{"compound": "La2SeS", "space_group": "R-3m", "method": "r²SCAN+rVV10", "cell volume V (hexagonal axes) [Å³]": 320.0, "number of formula units Z": 3, "volume per atom [Å³]": 26.67}
{"compound": "CuBiS2", "space_group": "Amm2", "method": "PET-OMat-S (machine-learned potential)", "cell volume V (Z = 2) [Å³]": 164.4, "volume per atom [Å³]": 20.55}
{"compound": "RbIrS2", "space_group": "R-3m, rhombohedral", "method": "r2SCAN", "cell volume V (hexagonal axes, 12 atoms) [Å³]": 252.8}
{"compound": "ordered Ba0.5Sr0.5Pb3", "space_group": "Fm-3m, cubic", "method": "r2SCAN", "cell volume V [Å³]": 1035, "number of atoms in the cell": 32}
{"compound": "MgZnSe2", "space_group": "P3m1, trigonal", "method": "PET-OMat-S+D3(BJ) (machine-learned potential)", "cell volume V [Å³]": 97.16, "number of formula units Z": 1}
{"compound": "Ti3TaRu2", "space_group": "P4/mmm, tetragonal", "method": "r²SCAN+SOC", "cell volume V [Å³]": 92.44, "number of atoms in the cell": 6, "volume per atom [Å³]": 15.41}
{"compound": "Pb2SbCl", "space_group": "P4/mmm, tetragonal", "method": "PBE", "cell volume V (4 atoms) [Å³]": 130.0, "volume per atom [Å³]": 32.51}
{"compound": "NaLiCl2", "space_group": "P4/mmm", "method": "PBE+D3(BJ)", "cell volume V [Å³]": 76.53, "number of formula units Z": 1}
{"compound": "Ba2HfZrO6", "space_group": "P4/mmm, tetragonal", "method": "PBE", "cell volume V (10 atoms) [Å³]": 150.5, "volume per atom [Å³]": 15.05}
{"compound": "LaAuS2", "space_group": "C2/m", "method": "LDA", "cell volume V (8 atoms) [Å³]": 206.9, "volume per atom [Å³]": 25.86}
{"compound": "Ruddlesden-Popper Sr3Mn2O7", "method": "r2SCAN", "cell volume V (Z = 2) [Å³]": 291.0}
{"compound": "YHfNi4Ga2", "space_group": "P-6m2", "method": "HISS+SOC", "cell volume V (Z = 1) [Å³]": 120.2}
{"compound": "TiCo", "space_group": "P-6m2, hexagonal", "method": "PBEsol", "cell volume V [Å³]": 25.89, "number of formula units Z": 1}
{"compound": "InGaS3", "space_group": "R32, rhombohedral", "method": "r2SCAN", "cell volume V (hexagonal axes, Z = 6) [Å³]": 606.3}
{"compound": "Ba2Mo2PO5", "space_group": "P4/mmm, tetragonal", "method": "r2SCAN", "cell volume V (10 atoms) [Å³]": 146.5}
{"compound": "Ti3Pb", "space_group": "Cmcm", "method": "LDA", "cell volume V [Å³]": 277.3, "number of atoms in the cell": 16}
{"compound": "Y3CuSnSe7", "space_group": "P63", "method": "r2SCAN", "cell volume V [Å³]": 587.3, "number of formula units Z": 2}
{"compound": "Ca2RuO4", "space_group": "Pbam, orthorhombic", "method": "r2SCAN", "cell volume V (Z = 2) [Å³]": 172.5}
{"compound": "W4NbMoGe4Si8", "space_group": "Amm2", "method": "r2SCAN", "cell volume V [Å³]": 509.1, "number of formula units Z": 2}
{"compound": "SbAsO3", "space_group": "P21/c, monoclinic", "method": "r2SCAN", "cell volume V (Z = 4) [Å³]": 337.0}
{"compound": "ordered Hf0.5Ti0.5O2", "space_group": "P21, monoclinic", "method": "MACE-MPA-0 (machine-learned potential)", "cell volume V (12 atoms) [Å³]": 129.8}
{"compound": "YHO", "space_group": "Pnma, orthorhombic", "method": "r2SCAN", "cell volume V (Z = 4) [Å³]": 150.0}
{"compound": "CsTlCl3", "space_group": "Fm-3m, cubic", "method": "r2SCAN", "cell volume V [Å³]": 1390, "number of formula units Z": 8, "volume per atom [Å³]": 34.75}
{"compound": "BaSiN2", "space_group": "I-42d, tetragonal", "method": "B3PW91", "cell volume V (Z = 4) [Å³]": 230.2}